With r²SCAN, we obtain for Ti4CaBa3O10 (space group I4/mmm) (in the unit cell of Ba3EuTi4O10) (remark: doubtful: the cells may be in different spin or electronic states, so their differences needn't come from the stated change) a compression modulus of 129 GPa.